First-principles data

We ran r²SCAN on rhombohedral Ca3Au4In [R-3m] and found that its states at Fermi level with spin-orbit coupling is 0.41 per eV per atom. We ran r2SCAN+rVV10 with HSE06 band edges on F-43m AlAs(110) on R3c BiFeO3(11-20) and found that its valence offset (film less substrate) is 1.90 eV and its conduction offset (film less substrate) is 0.50 eV. When orthorhombic Ba2OSe [Pnma] is calculated with r2SCAN+rVV10, the energy of formation is -2.47 eV/atom. We ran r2SCAN shifted to the HSE06 gap+SOC on Ra3Ir2H12 [P-3m1] and found that its onset of direct absorption at 1 per μm is 4.27 eV, its theoretical onset above band gap is 0.21 eV, its onset of direct absorption at 10 per μm is 5.05 eV, its direct absorption at 589 nm is 0.00 per μm and its efficiency of an ideal solar cell 0.5 μm thick by direct absorption is 0.0 %. We ran r2SCAN+rVV10 on trigonal TmAgP2Se6 [P-31c] and found that its field gradient Vzz (Ag) is -1.60 ×10²¹ V/m², its field gradient's asymmetry (Ag) is 0.00, its field gradient Vzz (P) is -0.024 ×10²¹ V/m², its field gradient's asymmetry (P) is 0.00, its field gradient Vzz (Se) is 44.6 ×10²¹ V/m² and its field gradient's asymmetry (Se) is 0.13. We ran r²SCAN on tetragonal Zr2CoGa8 [P4/mmm] and found that its volume is 16.3 Å³/atom. We ran optB86b-vdW on trigonal Ta2NbSi3C6 [P3m1] and found that its density of states within about 0.4 eV of the Fermi level is 0.373 states/eV per atom. We ran r²SCAN on La5Ga2Sn2 [Cmce] and found that its volume is 32.0 Å³/atom. We ran r²SCAN on hexagonal ScGaO3 [P63/mmc] and found that its field gradient Vzz (Sc) is 4.58 ×10²¹ V/m², its field gradient's asymmetry (Sc) is 0.00, its quadrupole coupling size (Sc) is 24.4 MHz, its highest NQR line (Sc) is 5.22 MHz, its field gradient Vzz (Ga) is -3.98 ×10²¹ V/m² and its field gradient's asymmetry (Ga) is 0.00. We ran r²SCAN on the 193Ir nuclear gamma resonance (NGR) spectrum of orthorhombic TiIr6Ga5 [Immm] and found that its mean isomer shift against Ir metal is -0.69 mm/s. When holes in ZnGa2SiAs4 [I-42m] is calculated with HSE06+SOC, the Seebeck coefficient at 300 K (doping 1e+18 per cm³) is 433 μV/K, the Seebeck coefficient at 300 K (doping 1e+19 per cm³) is 248 μV/K, the Seebeck coefficient at 300 K (doping 1e+20 per cm³) is 106 μV/K and the Seebeck coefficient at 300 K (doping 1e+21 per cm³) is 39 μV/K. When Pb substituting for Ge in PdTi2Ge2 [P4/mbm] (12.5% Pb) is calculated with r²SCAN, the lattice constant a is 6.543 Å, the lattice constant c is 3.820 Å, the mean distance from the doped site to its 9 nearest neighbours is 2.779 Å and the change in volume per atom is 3.948 %.